First-principles data

## CsLa2CuSe4 in Cmcm, (001) surface, ending in Se over La and, on the other side, ending in CsCuSe over Se
r2SCAN+rVV10 results
mean E$_{surf}$: 0.52 J/m²
average of the principal surface stresses (mean of both faces, tension positive): 0.2 N/m